DFT results

Sr-Rh-Ag compound Sr6RhAg (P-31c) by r2SCAN → density of states at the Fermi level 0.71 per eV per atom
CsVMo2O8 (P-3m1) by r²SCAN+U → D_calc 3.68 g/cm^3
Sc3AsTe3 (P6_3/m) by r²SCAN+rVV10 → r.m.s. amplitude of thermal vibration of Sc along the c-axis at T = 298 K 0.092 Å, rms thermal displacement of Sc atoms normal to the c axis at 298 K 0.095 Å, r.m.s. amplitude of thermal vibration of As along the c-axis at T = 298 K 0.073 Å, rms thermal displacement of As atoms normal to the c axis at 298 K 0.090 Å, r.m.s. amplitude of thermal vibration of Te along the c-axis at T = 298 K 0.092 Å, rms thermal displacement of Te atoms normal to the c axis at 298 K 0.098 Å
Bi2MoTe2 (bismuth molybdenum telluride) (R-3m), (0001) surface by r²SCAN+rVV10 → surface energy σ 0.29 J m-2
Sc2TaCo5B2 (scandium tantalum cobalt boride) (P4/mbm) by r2SCAN → formation energy -0.42 eV per atom
SrBi3CuS6 (Pmc21) by r2SCAN (remark: signs depend on the cell's orientation) → piezoelectric coefficient d15 78.7 pC/N, piezoelectric coefficient d24 1.3 pC/N, piezoelectric coefficient d31 2.1 pC/N, piezoelectric coefficient d32 -2.6 pC/N, piezoelectric coefficient d33 3.1 pC/N
Ba2Cu3VS6 (barium copper vanadium sulfide) (C2/c), (001) surface, Cu-terminated, with S beneath, from the bulk band edges by HSE06 → conduction band minimum below the vacuum level 3.38 eV
In3GaAlP5 (indium gallium aluminum phosphide) (R3m), lattice fixed to that of In3GaAlAs5 by r2SCAN → mean nearest-neighbour (NN) spacing 2.520 Å, mean bond length between the P site and its 4 nearest neighbours 2.572 Å
Pb2Te3 (C2/c), Te vacancy, site 8f at 0.17 0.4 0.43, in the growth that favours it most by r²SCAN+rVV10 with HSE06 band edges (remark: further charges may be stable) → formation energy in the 0 charge state with the Fermi level at the valence band maximum 0.55 eV, formation energy in the -2 charge state with the Fermi level at the valence band maximum 2.12 eV
Y-Co-Ga compound YCo3Ga2 (Cmmm) by r2SCAN (remark: metallic, and in good metals electrons carry most of the heat) → bulk/shear modulus ratio 1.69, longitudinal speed of sound 5.30 km s⁻¹, shear wave velocity 3.05 km s⁻¹, mean sound speed 3.38 km s⁻¹, θ_Debye 409 K, theoretical minimum κL 1.0 W m⁻¹ K⁻¹
Ho/CdTe(110) by r2SCAN → γ_int -2.01 J m-2
Li2ScNpS4 (lithium scandium neptunium sulfide) (P2/m) by r2SCAN → μ_Sc 0.05 μB, μ_Np 3.56 μB
ScGeF7 (P21/m), electrons by HSE06 + SOC → thermopower S with 1e+18 carriers/cm³ at 600 K -691 μV/K, thermopower S with 1e+19 carriers/cm³ at 600 K -492 μV/K, thermopower S with 1e+20 carriers/cm³ at 600 K -295 μV/K, thermopower S with 1e+21 carriers/cm³ at 600 K -105 μV/K
Na3Co5O10 (sodium cobalt oxide) (Cm) by r²SCAN+U → formation energy -1.36 eV per atom
Cu2CrSe4 (copper chromium selenide) (I-42m), 2D form, 1-layer by r²SCAN+rVV10 → cleavage energy 0.37 J m-2
Sn2SiS4 (P2_1/c) by r²SCAN+rVV10 → hole effective mass mh* at 20° from [001] 1.1 m_0, hole eff. mass (20° from bc-plane normal) 2.9 m_0, b-axis hole effective mass 3.7 m_0